Calculated properties

Crystal & Symmetry & Case & Method & Remark & Result \\
\hline
bixbyite In2O3 & - & interstitial As (As_i) diffusion, net charge +5 & r2SCAN & r2SCAN's barrier changed by -0.31 eV from the smaller supercell to the larger, so it may not be converged in the cell's size; In r2SCAN a form with the displaced host atom further from the guest, or the host further rearranged, lies up to 0.2 eV below the lowest compact form & ΔE_m for 3D migration 1.33 eV \\
Ti3PtS4Se2Te2 & P1, #1 & cell parameters taken from Sn3PtS4Se2Te2 & rVV10 & doubtful: a control may not isolate what it is meant to, or may not be quite as described & theoretical E_g (direct) 0.588 eV \\